We ran the study of a defect (r2SCAN, against HSE06's band edges, with one trapped carrier's self-interaction removed) on Sb on Te's site in La2O2Te (I4/mmm) and found that its defect's formation energy in mid-gap, under the growth that favours it is 0.10 eV.

When Hᵢ in In₃AlSb₄ (P4̄3m, cubic) is calculated with the study of a defect (r2SCAN+rVV10, against HSE06's band edges), the defect's formation energy in mid-gap, under the growth that favours it is 1.82 eV.